TaW7 in C2/m
functional: HSE06 hybrid DFT
average DOS within approximately ±0.2 eV of the Fermi level: 0.272 states/eV per atom
energy relative to the Immm phase: -0.19 meV atom⁻¹

C17H16N2S in P-1
functional: r2SCAN+rVV10
second-order elastic constant C45: 0.5 GPa
second-order elastic constant C46: 2.9 GPa
second-order elastic constant C56: -2.2 GPa

Ca2 Ni1 Pt3 in R3̄m
functional: HSE06 hybrid DFT
formation energy: -0.8 eV atom⁻¹

SrCu(OH)₄·H₂O(101̄) in P2/c, H-terminated, with a half layer of O, H, H, SrO, H and 2 O beneath, from the bulk band edges
functional: r2SCAN meta-GGA
surface ionization potential: 4.3 eV